{"formula": "IrCu", "sg": "P4/mmm", "xc": "MACE-MPA-0 (machine-learned potential)", "min. optical phonon freq. at Γ (imag. as negative) [cm^-1]": 143.6}
{"formula": "LaAl2As2", "sg": "P-3m1", "xc": "PET-OMat-S (machine-learned potential)", "Hill-averaged shear modulus GH [GPa]": 29.55, "polycrystalline Young's modulus (Hill) [GPa]": 76.68, "C11 [GPa]": 89.29, "C12 [GPa]": 57.02, "C13 [GPa]": 37.12, "C33 [GPa]": 128.4}